Simulation summary

With PBEsol on HSE06 bands, we obtain for electrons in rock-salt MgSe [Fm-3m] an energy of the highest-frequency phonon mode of 40 meV.

Calculations on rock-salt ThC [Fm-3m, #225] with r2SCAN meta-GGA yield an energy of the highest-frequency phonon mode of 62 meV.